First-principles data

| Formula | Space group | System | Method | Surface ionization energy [eV] |
|---|---|---|---|---|
| Cl4 F2 Rb2 V1 (110) surface | C2/m | 16.8 Å film | DFT (r2SCAN) | 6.34 |
| Bi2 Mg1 Sn1 (110) surface | I-42d | 11.9 Å film | hybrid DFT (HSE06) | 4.68 |